First-principles data

When a random substitutional alloy of Pt<sub>3</sub>In<sub>0.25</sub>Mn<sub>0.75</sub> (space group Pm-3m, No. 221) is calculated with DFT-r2SCAN, the alloy mixing energy E<sub>mix</sub> is 6.5 meV/atom, the regular-solution interaction parameter is 0.138 eV per shared site, the net spin magnetization is 0.88 μB/atom, the D<sub>calc</sub> is 17.82 g/cm3 and the deviation from Vegard's law, (V − V<sub>Vegard</sub>)/V<sub>Vegard</sub> is 0.2 %. When LaCuAl<sub>5</sub> (space group P4/mmm, No. 123) is calculated with DFT-PBEsol, the lowest optical-branch frequency at the BZ center (negative for an imaginary mode) is 111.7 cm⁻¹, the phonon-limited in-plane resistivity ρ<sub>ab</sub> at 300 K is 17.62 μΩ cm, the phonon-limited electrical resistivity ρ<sub>c</sub> at 300 K is 28.91 μΩ cm, the dimensionless electron–phonon coupling λ<sub>el</sub>-ph is 0.491 and the electron mean free path (EMFP) at 300 K is 7.607 nm.